{"compound": "La2Pt4CuZn3", "space_group": "P-4m2", "method": "r2SCAN meta-GGA", "energy above hull [meV/atom]": 40, "cohesive energy [eV/atom]": 4.71, "states at Fermi level [per eV per atom]": 0.41, "unenhanced Sommerfeld coefficient [mJ/(mol K²)]": 9.7, "density [g/cm³]": 11.58, "formation energy with spin-orbit coupling [eV/atom]": -0.798}
{"compound": "Y2CoO5", "space_group": "Pnma", "method": "r2SCAN+U", "energy above hull [meV/atom]": 87, "states at Fermi level [per eV per atom]": 0.11, "unenhanced Sommerfeld coefficient [mJ/(mol K²)]": 2.08, "density [g/cm³]": 5.02}
{"compound": "Ca3Pd7Sb4", "space_group": "C2/m", "method": "r2SCAN meta-GGA", "energy above hull [meV/atom]": 15, "cohesive energy [eV/atom]": 4.01, "states at Fermi level [per eV per atom]": 0.39, "unenhanced Sommerfeld coefficient [mJ/(mol K²)]": 13.0, "density [g/cm³]": 7.82, "formation energy with spin-orbit coupling [eV/atom]": -0.784}
{"compound": "BaAu4Al4", "space_group": "P42/nmc", "method": "r2SCAN meta-GGA", "energy above hull [meV/atom]": 58, "cohesive energy [eV/atom]": 3.92, "states at Fermi level [per eV per atom]": 0.39, "unenhanced Sommerfeld coefficient [mJ/(mol K²)]": 8.37, "density [g/cm³]": 9.33, "formation energy with spin-orbit coupling [eV/atom]": -0.606}
{"compound": "Ba6NSe2I3", "space_group": "C2/m", "method": "r2SCAN+rVV10", "energy above hull [meV/atom]": 26, "cohesive energy [eV/atom]": 4.09, "states at Fermi level [per eV per atom]": 0.45, "unenhanced Sommerfeld coefficient [mJ/(mol K²)]": 12.8, "density [g/cm³]": 5.26, "formation energy with spin-orbit coupling [eV/atom]": -1.762}
{"compound": "Sc2Ni", "space_group": "Pnma", "method": "r2SCAN meta-GGA", "energy above hull [meV/atom]": 0.0, "cohesive energy [eV/atom]": 4.57, "states at Fermi level [per eV per atom]": 1.05, "unenhanced Sommerfeld coefficient [mJ/(mol K²)]": 7.41, "density [g/cm³]": 4.41, "experiment": "Sc2Ni (fcc, Fd-3m): Sommerfeld coefficient = 14.4 mJ/(mol K²)"}
{"compound": "FeNi9Ga2", "space_group": "P4/mmm", "method": "r2SCAN meta-GGA", "energy above hull [meV/atom]": 0.0, "cohesive energy [eV/atom]": 4.58, "states at Fermi level [per eV per atom]": 0.46, "unenhanced Sommerfeld coefficient [mJ/(mol K²)]": 13.1, "density [g/cm³]": 9.10}
{"compound": "Pd4Pt", "space_group": "R-3m", "method": "r2SCAN meta-GGA", "energy above hull [meV/atom]": 7, "cohesive energy [eV/atom]": 4.43, "states at Fermi level [per eV per atom]": 1.50, "unenhanced Sommerfeld coefficient [mJ/(mol K²)]": 17.65, "density [g/cm³]": 13.73, "formation energy with spin-orbit coupling [eV/atom]": -0.015}